crystal; symmetry; theory; remark; net magnetization [μ_B/atom]
HgNi4O5; R-3m, #166; r2SCAN+U; -; 0.00
Ti3Ni2RhGa3; P-62m, #189; r2SCAN; -; 0.17
IrCr2SbO8; Cmmm, #65; MGGAC; doubtful; 0.33
Ni4Au; C2/m, #12; PBEsol; -; 0.49